Simulation summary

| formula | symmetry | method | result |
|---|---|---|---|
| Cs3Au3As2 | R-3m | DFT (r2SCAN) | cell volume V (hexagonal axes) 812.4 Å³; number of atoms in the cell 24 |
| Li3BiS4 | I-42m | hybrid DFT (HSE06) | cell volume V 358.6 Å³; number of formula units Z 2 |
| CuGaSiTe4 | I-4 | hybrid DFT (HSE06) | cell volume V 416.5 Å³; number of atoms in the cell 14 |
| Na2NiCuAs2 | P-6m2 | DFT (r2SCAN) | cell volume V (6 atoms) 119.4 Å³ |